Calculated properties

HgCdSe2 (P3m1, #156) was studied in HSE06 + spin-orbit coupling, where its mh* in the heaviest direction equals 1.5 m_e, its valence band DOS mass equals 0.67 m_e and its hole effective density of states (Nv) at room temperature equals 1.4e+19 cm^-3.